DFT results

r2SCAN meta-GGA run on NaTlSiO4 (space group Pnma) finished: energy above hull (E_hull) = 0.0 meV/atom, cohesive energy (E_coh) = 4.78 eV/atom, crystal density = 5.89 g/cm³, formation energy per atom including spin-orbit coupling = -2.022 eV/atom
r2SCAN+rVV10 run on Cs3Ce2AgSe6 (space group C2/m, #12) finished: energy above hull (E_hull) = 77 meV/atom, cohesive energy (E_coh) = 4.06 eV/atom, crystal density = 5.38 g/cm³